Simulation summary

We ran r²SCAN+rVV10 on TaN(11-20) [P-62m] grown on As2O5(100) and found that its closest atomic contact across the interface is 1.96 Å.

We ran r²SCAN on half-Heusler HfCoBi (F-43m, no. 216) and found that its formation energy relative to the convex hull is 0.0 meV per atom, its cohesive energy Ec is 4.78 eV per atom, its density is 12.74 g cm⁻³ and its formation energy with SOC is -0.275 eV per atom.